Calculations on R3m BaTiO3(11-20) on Cc BiScO3(010) with r2SCAN+rVV10 with HSE06 band edges yield a valence offset (film less substrate) of -0.456 eV.
Calculations on Y3GeS2 in Immm with r²SCAN yield a volume of 23 Å³/atom.
Calculations on hexagonal CoRuTa in P6$_3$/mmc (+1.5% [0001] uniaxial strain) with MACE-MPA-0 (machine-learned potential) yield a lowest optical phonon at the zone centre (negative if imaginary) of 83.40 cm⁻¹.
Calculations on the point defect $\mathrm{V_{Ga}}$ in tetragonal double perovskite GaO$_6$SbSr$_2$ (optimal growth conditions for forming the defect) with r2SCAN with HSE06 band edges yield a formation energy with Fermi level at valence band top (charge +3) of 3.11 eV, a formation energy with Fermi level at valence band top (charge +1) of 4.49 eV, a formation energy with Fermi level at valence band top (charge 0) of 5.58 eV, a formation energy with Fermi level at valence band top (charge -2) of 7.87 eV and a formation energy with Fermi level at valence band top (charge -3) of 9.40 eV.
With r²SCAN, we obtain for Cu2NiSn3S8 in R-3m a mean electron effective mass of 0.74 m_e.
Calculations on orthorhombic CdCu$_4$O$_6$Sr in Pmm2 (biaxially strained by +2.4% in the (001) plane) with MACE-MPA-0 (machine-learned potential) yield a volume of 13 Å³/atom.
Calculations on the (111) surface of In2Ti2O7 in C2/m with r²SCAN yield a surface energy of 1.1 J/m2.
With r²SCAN, we obtain for orthorhombic Ba$_4$O$_8$PdTa (010) in Cmmm (terminated by 2 O, with 2 Ba beneath) an outer atoms move out from slab middle (O) of -0.01 Å.
Calculations on orthorhombic Ga$_3$Pd$_2$Sr in Cmcm with r²SCAN yield an interband ε2 (3 eV) of 10 and an interband ε2 (5 eV) of 5.5.
With r2SCAN+rVV10, we obtain for orthorhombic BaGeSe$_4$Zn (110) in Ama2 (terminated by 2 Se, with BaZnGe beneath) a tensile surface stress averaged over directions of 0.5 N/m.
With r2SCAN + SOC, we obtain for cubic MnPd$_2$Sc in Fm$\bar{3}$m an orbital moments (spins along a, Sc) of 0.002 μB, an orbital moments (spins along a, Mn) of 0.002 μB and an orbital moments (spins along a, Pd) of 0.012 μB.
With r²SCAN, we obtain for SrN in C2/m a formation energy of -0.7 eV/atom.